monoclinic P4ON6 [Pc, no. 7] by DFT-r2SCAN → P 3p orbital occupancy per atom 1.4, centroid of the occupied P 3p PDOS (E_VBM = 0) -7.10 eV, O 2p orbital occupancy per atom 4.7, centroid of the occupied O 2p PDOS (E_VBM = 0) -5.26 eV, N 2p orbital occupancy per atom 4.3, centroid of the occupied N 2p PDOS (E_VBM = 0) -3.77 eV
tetragonal Au4Sn2BiSb [I4/mmm, no. 139] by DFT-r2SCAN → Bi 6s orbital occupancy per atom 1.9, band center ε_6s − E_F of occupied Bi states -11.06 eV, Bi 6p orbital occupancy per atom 3.2, band center ε_6p − E_F of occupied Bi states -3.36 eV, Sb 5s orbital occupancy per atom 1.9, band center ε_5s − E_F of occupied Sb states -9.30 eV
monoclinic Cu3Au2Ga2 [C2/m, no. 12] by DFT-r2SCAN → Ga 4p orbital occupancy per atom 2.6, band center ε_4p − E_F of occupied Ga states -4.30 eV
tetragonal La6CoNiSn2 [I4/mmm, no. 139] by DFT-r2SCAN → La 5d orbital occupancy per atom 2.2, band center ε_5d − E_F of occupied La states -1.94 eV, La 4f orbital occupancy per atom 0.2, band center ε_4f − E_F of occupied La states -1.64 eV, Co 3d orbital occupancy per atom 7.9, band center ε_3d − E_F of occupied Co states -2.51 eV
tetragonal FeTiMoO6 [P42nm, no. 102] by r2SCAN+U → O 2p orbital occupancy per atom 4.9, centroid of the occupied O 2p PDOS (E_VBM = 0) -3.97 eV
triclinic Co2V3W(PO4)6 [P1, no. 1] by r2SCAN+U → Co 3d orbital occupancy per atom 7.1, centroid of the occupied Co 3d PDOS (E_VBM = 0) -4.37 eV, V 3d orbital occupancy per atom 3.0, centroid of the occupied V 3d PDOS (E_VBM = 0) -2.43 eV, W 5d orbital occupancy per atom 3.3, centroid of the occupied W 5d PDOS (E_VBM = 0) -6.03 eV
rhombohedral BaScSe2 [R-3m, no. 166] by r2SCAN+rVV10 → Ba 5p orbital occupancy per atom 6.0, band center ε_5p − E_F of occupied Ba states -14.43 eV, Sc 3d orbital occupancy per atom 1.8, Se 4p orbital occupancy per atom 5.0, band center ε_4p − E_F of occupied Se states -4.32 eV
ZnMnTa2O8 [C2] by r2SCAN+U → Zn 3d orbital occupancy per atom 9.9, centroid of the occupied Zn 3d PDOS (E_VBM = 0) -4.14 eV, Mn 3d orbital occupancy per atom 4.8, centroid of the occupied Mn 3d PDOS (E_VBM = 0) -4.09 eV, Ta 5d orbital occupancy per atom 2.3, centroid of the occupied Ta 5d PDOS (E_VBM = 0) -3.74 eV
monoclinic Ca2Pd6Bi [C2/m, no. 12] by DFT-r2SCAN → Pd 4d orbital occupancy per atom 9.4, band center ε_4d − E_F of occupied Pd states -2.72 eV, Bi 6s orbital occupancy per atom 1.7, band center ε_6s − E_F of occupied Bi states -11.87 eV, Bi 6p orbital occupancy per atom 3.4, band center ε_6p − E_F of occupied Bi states -4.03 eV
monoclinic Ti4Co2Ga5 [P2/m, no. 10] by DFT-r2SCAN → Ti 3d orbital occupancy per atom 2.9, band center ε_3d − E_F of occupied Ti states -1.96 eV, Co 3d orbital occupancy per atom 7.8, band center ε_3d − E_F of occupied Co states -2.34 eV, Ga 4s orbital occupancy per atom 1.1, band center ε_4s − E_F of occupied Ga states -6.71 eV
orthorhombic CsPbPS4 [Pnma, no. 62] by r2SCAN+rVV10 → Cs 5p orbital occupancy per atom 6.0, centroid of the occupied Cs 5p PDOS (E_VBM = 0) -7.49 eV, Pb 6s orbital occupancy per atom 2.0, centroid of the occupied Pb 6s PDOS (E_VBM = 0) -6.45 eV, Pb 6p orbital occupancy per atom 1.4, P 3p orbital occupancy per atom 2.8
triclinic Cu3Ta14S24 [P1, no. 1] by DFT-r2SCAN → Cu 3d orbital occupancy per atom 9.7, band center ε_3d − E_F of occupied Cu states -2.59 eV, Ta 5d orbital occupancy per atom 4.0, S 3p orbital occupancy per atom 4.5, band center ε_3p − E_F of occupied S states -4.36 eV
hexagonal SrMg3Rh2 [P6/mmm, no. 191] by DFT-r2SCAN → Rh 4d orbital occupancy per atom 9.0, band center ε_4d − E_F of occupied Rh states -1.77 eV
monoclinic C12H20CoN6O8S2 [C2/m, no. 12] by r2SCAN+rVV10 → N 2p orbital occupancy per atom 2.7, centroid of the occupied N 2p PDOS (E_VBM = 0) -6.39 eV, H 1s orbital occupancy per atom 0.5, centroid of the occupied H 1s PDOS (E_VBM = 0) -7.42 eV, S 3p orbital occupancy per atom 4.4, centroid of the occupied S 3p PDOS (E_VBM = 0) -2.60 eV
orthorhombic CsKLi4Sb2 [Pmm2, no. 25] by r2SCAN+rVV10 → Sb 5p orbital occupancy per atom 4.9, centroid of the occupied Sb 5p PDOS (E_VBM = 0) -1.19 eV
triclinic W6Mo5Cr [P-1, no. 2] by DFT-r2SCAN → W 5d orbital occupancy per atom 4.9, band center ε_5d − E_F of occupied W states -3.14 eV, Mo 4d orbital occupancy per atom 5.2, band center ε_4d − E_F of occupied Mo states -3.06 eV, Cr 3d orbital occupancy per atom 5.1, band center ε_3d − E_F of occupied Cr states -2.15 eV